Calculated properties

Within DFT (r2SCAN), Ca₂NiSn₂ (space group Pmmn) is found to have a ΔEf of -0.60 eV/atom.
Within DFT (r2SCAN), Ca₈PtN₄ (space group F4̄3m) is found to have a Pt 5d electron count per atom (filled states) of 9.6, an occupied Pt 5d band centre relative to the VBM of -2.79 eV, a N 2p electron count per atom (filled states) of 4.9 and an occupied N 2p band centre relative to the VBM of -1.71 eV.
Within r2SCAN+rVV10, amorphous Ge₂₈Te₃₇Se₃₅ (remark: a learned potential made the glass) is found to have a ρ of 4.826 g/cm³, a modulus of elasticity of 17.742 GPa, an average coordination number Z of 2.587, an avg. bond length of 2.522 Å and a formation energy per atom of -0.069 eV/atom.
Within DFT (r2SCAN), RbLiMgO2 (space group C2/m) is found to have a calculated electronic band gap of 4.10 eV.
The (01-12) surface of BaCa2V2O8 (space group R-3) (ending in O over Ca, O and V, from the bulk band edges) was studied in DFT (r2SCAN), where its valence band maximum below the vacuum level equals 6.66 eV.
Within hybrid DFT (HSE06), Fe₅Co₂Ni (space group R3m) (+3.6% equibiaxial strain in (0001)) is found to have a net magnetic moment μ of 2.48 μB per atom.
Li₂ZrI₆ (space group R3̄) was studied in HSE06+D3, where its calculated lowest direct bandgap equals 2.55 eV, its calculated band gap in the presence of spin-orbit coupling equals 2.07 eV, its mass density equals 5.08 g/cm³ and its energy above the convex hull of competing phases equals -25 meV atom⁻¹.
A Hf-on-Ca antisite (Hf_Ca) in perovskite CaHfS₃ (defect formation energy minimized over growth conditions) was studied in r2SCAN with HSE06 band edges, where its defect formation energy of the +2 charge state for EF at the valence band edge equals -3.03 eV, its defect formation energy of the +1 charge state for EF at the valence band edge equals -0.82 eV, its defect formation energy of the 0 charge state for EF at the valence band edge equals 1.48 eV, its defect formation energy of the -1 charge state for EF at the valence band edge equals 4.11 eV and its defect formation energy of the -2 charge state for EF at the valence band edge equals 6.89 eV.
Sc2VRu5Si2 (space group P4/mbm) was studied in DFT (r2SCAN), where its average Bader volume of Sc equals 10.3 Å³, its average Bader volume of V equals 9.9 Å³, its average Bader volume of Ru equals 19.3 Å³ and its average Bader volume of Si equals 10.0 Å³.
Within hybrid DFT (HSE06), Ca₂AlBiO₆ (space group I4/m) is found to have a volume of 11.7 Å^3/atom.
ordered Sn₀.₅Ge₀.₅O₂ (space group Cmmm) was studied in revPBE0, where its calculated electronic band gap equals 3.84 eV.
SrZrN2 (space group R-3m) was studied in hybrid DFT (HSE06), where its calculated lowest direct bandgap equals 1.72 eV, its calculated band gap in the presence of spin-orbit coupling equals 1.13 eV, its mass density equals 5.95 g/cm³ and its energy above the convex hull of competing phases equals 11 meV atom⁻¹.
FeRhPtZn (space group F4̄3m) was studied in DFT (r2SCAN), where its magnitude of the spin contribution to the iron magnetic moment in the presence of SOC equals 3.44 Bohr magnetons, its magnitude of the spin contribution to the rhodium magnetic moment in the presence of SOC equals 0.63 Bohr magnetons, its magnitude of the spin contribution to the platinum magnetic moment in the presence of SOC equals 0.31 Bohr magnetons and its total spin moment M_spin with spin–orbit coupling (SOC) equals 4.29 μB per formula unit.
LaBiRuAlO₆ (space group R3) (12 GPa) was studied in SevenNet-0 (machine-learned potential), where its lowest optical phonon frequency at Γ (imaginary shown as negative) equals 112.4 cm^-1.
Within DFT (r2SCAN), La₂CoPt (space group Amm2) is found to have an electric field gradient (EFG) Vzz at cobalt nuclei of 5.19 ×10²¹ V/m², a magnitude of the Co quadrupole coupling constant of 52.7 MHz and a highest pure quadrupole resonance frequency of cobalt of 11.3 MHz.
Within r2SCAN+U, LaUCl₆ (space group P6̄) is found to have a distance between the nearest uranium and chlorine atoms of 2.94 Å and a distance between the nearest lanthanum and chlorine atoms of 2.95 Å.